Simulation summary

r2SCAN+rVV10 gives Cs₂CaCuCl₆ (I4/mmm, #139) an energy above the ground-state hull of 37 meV/atom, a cohesive energy of 3.63 eV atom⁻¹ and a crystallographic density Dx of 3.55 g/cm3.
r²SCAN gives Ca₃Cu₆Si₂ (Im-3m, #229) an energy above the ground-state hull of 23 meV/atom, a cohesive energy of 3.81 eV atom⁻¹ and a crystallographic density Dx of 5.08 g/cm3.
HSE06 predicts that the (100) surface of Sr2IrO5 (Pnma) (ending in SrO2 (out of SrIrO2) over O, Ir (out of SrIrO2) and O, from the bulk band edges) has an E_vac − E_CBM of 4.22 eV.
r²SCAN gives Fe2MnAl (P4mm) an unscreened plasma frequency of 4.97 eV, a Fermi-surface rms average of vF of 4.22 ×10⁵ m/s, a ρ·λ of 10.8 ×10⁻¹⁶ Ω m², a minimum plasma energy ħω_p of 4.96 eV, a maximum plasma frequency of 4.97 eV and a resistivity scaling figure of merit ρλ for the best axis of 10.4 ×10⁻¹⁶ Ω m².
r²SCAN predicts that Cd₄As₃P₅ (P2, #3) has a compression modulus of 50 GPa.
r²SCAN gives majindeite (Mg₂Mo₃O₈) a refractive index for light polarized perpendicular to the c axis of 2.545 and a nc of 1.917.
r²SCAN gives Fr₃BiF₈ (P6₃mc, #186) an electric field gradient Vzz at Fr of -9.98 ×10²¹ V/m², a (Vxx − Vyy)/Vzz at the Fr site of 0.11, an electric field gradient Vzz at Bi of -5.25 ×10²¹ V/m², a (Vxx − Vyy)/Vzz at the Bi site of 0.00, a magnitude of e²qQ/h at the Bi site of 53.5 MHz and a highest ν_NQR(Bi) of 8.92 MHz.
r²SCAN predicts that LaNbGa (P4/nmm, #129) has a reflectance at a wavelength of 450 nm of 55 %, a reflectance at a wavelength of 550 nm of 52 %, a reflectance at a wavelength of 633 nm of 50 % and a reflectance at a wavelength of 650 nm of 50 %.
r2SCAN with HSE06 band edges gives a Rb-site vacancy in rubidium zirconium phosphate (R-3c, #167) (remark: further charges may be stable) a (0/−1) thermodynamic transition level above the valence band edge of 1.20 eV and a (0/−1) thermodynamic transition level below the conduction band edge of 5.12 eV.
r2SCAN+rVV10 shifted to the HSE06 gap predicts that C₇H₂₄NNaO₅S₂ (P-1, #2) has an index of refraction at 30° to the a-axis for a wavelength of 589 nm of 1.58, a refractive index (589 nm, 17° from c) of 1.70 and an index of refraction at 589 nm along a principal axis tilted 40° from b of 1.73.
r²SCAN gives Pt3Ge (Imma) a color coordinate L* of 82, an a* of -1, a b* value of 2 and a chroma C* of 3.
r²SCAN predicts that the 119Sn Mössbauer spectrum of Mg4Rh2SnGe (P-6m2) has a Sn isomer shift relative to CaSnO₃ or SnO₂ of 1.70 mm/s, a quadrupole splitting (QS) at the Sn site of -2.37 mm/s, an electric field gradient Vzz at Sn of 28.6 ×10²¹ V/m² and a (Vxx − Vyy)/Vzz at the Sn site of 0.00.
r2SCAN on a learned potential's paths gives Cu migration by the interstitial mechanism in Ti4Cu2O (Fd-3m) (path: the easiest) an E_mig of 0.51 eV.
r2SCAN+SOC gives holes in HoAs (Fm-3m) (remark: The undoped crystal's own electrons and holes change the coefficient by 10 μV/K or more up to 10²⁰ per cm³ at 300 K, up to 10²¹ at 600 K and up to 10²¹ at 900 K, and the second set's often at heavier doping and lower temperature too. Those values, of which some even have their sign reversed, hang on the overlap, and on giving electrons and holes the same relaxation time. r2SCAN can close a real gap. In the DFT code and without spin-orbit coupling, HSE06 gives these bands no gap) a S at carrier concentration 1e+18 cm⁻³ and T = 300 K of -7 uV/K, a S at carrier concentration 1e+19 cm⁻³ and T = 300 K of -7 uV/K, a S at carrier concentration 1e+20 cm⁻³ and T = 300 K of -6 uV/K and a S at carrier concentration 1e+21 cm⁻³ and T = 300 K of 11 uV/K.
r²SCAN gives amorphous Ti32Zr26W24B18 (remark: a learned potential made the glass; not converged) a thermoelectric power at 300 K of 3.1 uV/K.
PBEsol+DMFT gives a Ti dopant on a Cr site in CrIr₃ (Pm-3m, #221) (sublattice concentration 1/8) a largest long-lived d-shell local moment in the paramagnetic state of 1.053 μ_B and a highest instantaneous on-site magnetic moment of the d electrons of 2.259 μ_B.
r²SCAN gives ZrMoN (P4/nmm, #129) (P = 4 GPa) a lowest optical-branch frequency at the BZ center (negative for an imaginary mode) of 139.2 cm-1.
r²SCAN gives Bi₃RuO₇ (C222₁, #20) a me* (DOS) of 0.72 mₑ, an electron effective density of states (Nc) at 300 K of 1.5e+19 cm^-3, a separation between the lowest conduction band and the next one of the same spin of 0.40 eV, a mh of 1.8 mₑ, a valence-band density-of-states effective mass of 3.7 mₑ and an effective DOS Nv (T = 300 K) of 1.8e+20 cm^-3.
r²SCAN gives the Ba₆Ge₅N₂ (001) surface (Pmmn, #59) (top layer 2 Ba, then BaGe₂) a surface energy γ of 0.60 J/m2.
HSE06 predicts that the La₆CO₅ (010) surface (C2/m, #12) (d_slab = 16.4 Å) has a calculated band gap of 0.00 eV.
PET-OMat-S (machine-learned potential) predicts that Pt₂Pd₃Si₄ (P3m1, #156) has a lowest optical-branch frequency at the BZ center (negative for an imaginary mode) of 34.77 cm-1.
r²SCAN predicts that the SrMg₂Ag₄ (100) surface (I4/mmm, #139) (d_slab = 10.7 Å) has a work function of 3.90 eV.
r²SCAN gives Ca₂Fe₂As₂N (C2/m, #12) an energy above the ground-state hull of 0.0 meV/atom, a cohesive energy of 4.32 eV atom⁻¹ and a crystallographic density Dx of 4.75 g/cm3.
r2SCAN+rVV10 gives C₁₈H₁₆N₂S₂ (P-1, #2) a number of 2p electrons per carbon atom in filled states of 2.8, a centre of gravity of the occupied C 2p states with respect to the top of the valence band of -5.16 eV, a number of 1s electrons per hydrogen atom in filled states of 0.6, a centre of gravity of the occupied H 1s states with respect to the top of the valence band of -5.58 eV, a number of 2p electrons per nitrogen atom in filled states of 3.2 and a centre of gravity of the occupied N 2p states with respect to the top of the valence band of -3.87 eV.